Computed values

crystal; symmetry; case; functional; remark; result
cubic thorium(IV) phosphide (Th3P4); #220; electron transport; HSE06 + SOC; -; maximum S²σ/τ at 900 K for abs(S) ≥ 100 μV/K 20 ×10¹⁰ W/(m K² s)
rhombohedral ordered Ba0.5Sr1.5CaMoO6; #160; mobile holes (h⁺); HSE06 + SOC; -; "maximum power factor per unit relaxation time (PF/τ) at room temperature 28 ×10¹⁰ W/(m K² s); maximum power factor per unit relaxation time (PF/τ) at 600 K 45 ×10¹⁰ W/(m K² s); maximum power factor per unit relaxation time (PF/τ) at 900 K 53 ×10¹⁰ W/(m K² s)"
Sr4Al6O12S; I-43m; holes; r2SCAN + SOC; The holes are so heavy that they may hop rather than move in bands, which the calculation assumes; "maximum power factor per unit relaxation time (PF/τ) at room temperature 0.75 ×10¹⁰ W/(m K² s); maximum power factor per unit relaxation time (PF/τ) at 600 K 0.44 ×10¹⁰ W/(m K² s); maximum power factor per unit relaxation time (PF/τ) at 900 K 0.31 ×10¹⁰ W/(m K² s)"
orthorhombic ordered AgTe0.5S0.5; #36; mobile holes (h⁺); HSE06 + SOC; -; "maximum power factor per unit relaxation time (PF/τ) at room temperature 2.1 ×10¹⁰ W/(m K² s); maximum power factor per unit relaxation time (PF/τ) at 600 K 5.4 ×10¹⁰ W/(m K² s); maximum power factor per unit relaxation time (PF/τ) at 900 K 9.9 ×10¹⁰ W/(m K² s)"
Zn4TeSe3; P-43m; holes; r2SCAN + SOC; -; maximum S²σ/τ at 600 K for abs(S) ≥ 100 μV/K 20 ×10¹⁰ W/(m K² s)
orthorhombic lead uranate (PbUO4); #57; electron transport; r2SCAN + SOC; "The undoped crystal's own electrons and holes change the coefficient by 10 μV/K or more up to 10¹⁸ per cm³ at 900 K, and the second set's often at heavier doping and lower temperature too. Those values hang on the gap, and on giving electrons and holes the same relaxation time. r2SCAN usually makes a gap too narrow. HSE06 gives these bands a gap of 2.77 eV; The electrons are so heavy that they may hop rather than move in bands, which the calculation assumes"; "maximum power factor per unit relaxation time (PF/τ) at room temperature 4.8 ×10¹⁰ W/(m K² s); maximum power factor per unit relaxation time (PF/τ) at 600 K 4.3 ×10¹⁰ W/(m K² s); maximum power factor per unit relaxation time (PF/τ) at 900 K 3.6 ×10¹⁰ W/(m K² s)"
BaGeOF4; Pbcm; electrons; HSE06 + SOC; -; "maximum power factor per unit relaxation time (PF/τ) at room temperature 3.1 ×10¹⁰ W/(m K² s); maximum power factor per unit relaxation time (PF/τ) at 600 K 8.6 ×10¹⁰ W/(m K² s); maximum power factor per unit relaxation time (PF/τ) at 900 K 15 ×10¹⁰ W/(m K² s)"
tetragonal BeGeAs2; #122; mobile holes (h⁺); r2SCAN + SOC; The undoped crystal's own electrons and holes change the coefficient by 10 μV/K or more up to 10¹⁸ per cm³ at 900 K, and the second set's often at heavier doping and lower temperature too. Those values hang on the gap, and on giving electrons and holes the same relaxation time. r2SCAN usually makes a gap too narrow. HSE06 gives these bands a gap of 1.19 eV; "maximum S²σ/τ at room temperature for abs(S) ≥ 100 μV/K 6.6 ×10¹⁰ W/(m K² s); maximum S²σ/τ at 600 K for abs(S) ≥ 100 μV/K 27 ×10¹⁰ W/(m K² s)"
full-Heusler Ru2TiSi; -; electron transport; r2SCAN + SOC; The undoped crystal's own electrons and holes change the coefficient by 10 μV/K or more up to 10¹⁹ per cm³ at 300 K, up to 10²⁰ at 600 K and up to 10²⁰ at 900 K, and the second set's often at heavier doping and lower temperature too. Those values, of which some even have their sign reversed, hang on the gap, and on giving electrons and holes the same relaxation time. HSE06 gives these bands a gap of 0.71 eV; "maximum power factor per unit relaxation time (PF/τ) at room temperature 8.2 ×10¹⁰ W/(m K² s); maximum power factor per unit relaxation time (PF/τ) at 600 K 21 ×10¹⁰ W/(m K² s); maximum power factor per unit relaxation time (PF/τ) at 900 K 44 ×10¹⁰ W/(m K² s)"
tetragonal Pr2Ti2O5S2; #139; electron transport; DFT-HSE06; -; "maximum power factor per unit relaxation time (PF/τ) at room temperature 9.4 ×10¹⁰ W/(m K² s); maximum power factor per unit relaxation time (PF/τ) at 600 K 19 ×10¹⁰ W/(m K² s); maximum power factor per unit relaxation time (PF/τ) at 900 K 27 ×10¹⁰ W/(m K² s)"
orthorhombic YIrGe2; #71; electron transport; r2SCAN + SOC; The undoped crystal's own electrons and holes change the coefficient by 10 μV/K or more up to 10²⁰ per cm³ at 300 K, up to 10²¹ at 600 K and up to 10²¹ at 900 K, and the second set's often at heavier doping and lower temperature too. Those values hang on the overlap, and on giving electrons and holes the same relaxation time. HSE06 gives these bands no gap; "maximum power factor per unit relaxation time (PF/τ) at room temperature 0.49 ×10¹⁰ W/(m K² s); maximum power factor per unit relaxation time (PF/τ) at 600 K 1.7 ×10¹⁰ W/(m K² s); maximum power factor per unit relaxation time (PF/τ) at 900 K 2.2 ×10¹⁰ W/(m K² s)"
orthorhombic Sr2ZrO4; #55; mobile holes (h⁺); HSE06 + SOC; -; "maximum power factor per unit relaxation time (PF/τ) at room temperature 11 ×10¹⁰ W/(m K² s); maximum power factor per unit relaxation time (PF/τ) at 600 K 19 ×10¹⁰ W/(m K² s); maximum power factor per unit relaxation time (PF/τ) at 900 K 24 ×10¹⁰ W/(m K² s)"
tetragonal ordered Sr0.2Ca0.8Te; #139; mobile holes (h⁺); HSE06 + SOC; -; "maximum power factor per unit relaxation time (PF/τ) at room temperature 4.9 ×10¹⁰ W/(m K² s); maximum power factor per unit relaxation time (PF/τ) at 600 K 12 ×10¹⁰ W/(m K² s); maximum power factor per unit relaxation time (PF/τ) at 900 K 20 ×10¹⁰ W/(m K² s)"
orthorhombic K2NaGaP2; #72; electron transport; r2SCAN + SOC; -; "maximum power factor per unit relaxation time (PF/τ) at room temperature 22 ×10¹⁰ W/(m K² s); maximum power factor per unit relaxation time (PF/τ) at 600 K 48 ×10¹⁰ W/(m K² s); maximum power factor per unit relaxation time (PF/τ) at 900 K 65 ×10¹⁰ W/(m K² s)"
rhombohedral CaGa2SnO6; #148; mobile holes (h⁺); HSE06 + SOC; -; "maximum power factor per unit relaxation time (PF/τ) at room temperature 57 ×10¹⁰ W/(m K² s); maximum power factor per unit relaxation time (PF/τ) at 600 K 60 ×10¹⁰ W/(m K² s); maximum power factor per unit relaxation time (PF/τ) at 900 K 56 ×10¹⁰ W/(m K² s)"
monoclinic calcium pyroniobate (Ca2Nb2O7); #12; mobile holes (h⁺); r2SCAN + SOC; -; "maximum power factor per unit relaxation time (PF/τ) at room temperature 22 ×10¹⁰ W/(m K² s); maximum power factor per unit relaxation time (PF/τ) at 600 K 29 ×10¹⁰ W/(m K² s); maximum power factor per unit relaxation time (PF/τ) at 900 K 29 ×10¹⁰ W/(m K² s)"
monoclinic YMoN3; #11; electron transport; r2SCAN + SOC; -; "maximum power factor per unit relaxation time (PF/τ) at room temperature 4.1 ×10¹⁰ W/(m K² s); maximum power factor per unit relaxation time (PF/τ) at 600 K 10 ×10¹⁰ W/(m K² s); maximum power factor per unit relaxation time (PF/τ) at 900 K 17 ×10¹⁰ W/(m K² s)"
monoclinic Sr2P2S6; #14; mobile holes (h⁺); r2SCAN + SOC; -; "maximum power factor per unit relaxation time (PF/τ) at room temperature 11 ×10¹⁰ W/(m K² s); maximum power factor per unit relaxation time (PF/τ) at 600 K 16 ×10¹⁰ W/(m K² s); maximum power factor per unit relaxation time (PF/τ) at 900 K 17 ×10¹⁰ W/(m K² s)"
antipolar orthorhombic zirconia; -; electron transport; r2SCAN + SOC; -; maximum S²σ/τ at room temperature for abs(S) ≥ 100 μV/K 8.1 ×10¹⁰ W/(m K² s)
orthorhombic ZnInF3; #63; electron transport; HSE06 + SOC; -; "maximum power factor per unit relaxation time (PF/τ) at room temperature 82 ×10¹⁰ W/(m K² s); maximum power factor per unit relaxation time (PF/τ) at 600 K 140 ×10¹⁰ W/(m K² s); maximum power factor per unit relaxation time (PF/τ) at 900 K 180 ×10¹⁰ W/(m K² s)"
Mg4ZnSe5; R3m; holes; HSE06 + SOC; -; "maximum S²σ/τ at room temperature for abs(S) ≥ 100 μV/K 2.5 ×10¹⁰ W/(m K² s); maximum S²σ/τ at 600 K for abs(S) ≥ 100 μV/K 8.6 ×10¹⁰ W/(m K² s)"
monoclinic TiSnO3; #11; mobile holes (h⁺); r2SCAN + SOC; -; "maximum power factor per unit relaxation time (PF/τ) at room temperature 8.2 ×10¹⁰ W/(m K² s); maximum power factor per unit relaxation time (PF/τ) at 600 K 19 ×10¹⁰ W/(m K² s); maximum power factor per unit relaxation time (PF/τ) at 900 K 30 ×10¹⁰ W/(m K² s)"
tetragonal CuMg2InS4; #121; mobile holes (h⁺); r2SCAN + SOC; -; "maximum power factor per unit relaxation time (PF/τ) at room temperature 24 ×10¹⁰ W/(m K² s); maximum power factor per unit relaxation time (PF/τ) at 600 K 32 ×10¹⁰ W/(m K² s); maximum power factor per unit relaxation time (PF/τ) at 900 K 30 ×10¹⁰ W/(m K² s)"
tetragonal LiBaZr2F11; #87; mobile holes (h⁺); HSE06 + SOC; The holes are so heavy that they may hop rather than move in bands, which the calculation assumes; "maximum power factor per unit relaxation time (PF/τ) at room temperature 5.4 ×10¹⁰ W/(m K² s); maximum power factor per unit relaxation time (PF/τ) at 600 K 4.8 ×10¹⁰ W/(m K² s); maximum power factor per unit relaxation time (PF/τ) at 900 K 4.5 ×10¹⁰ W/(m K² s)"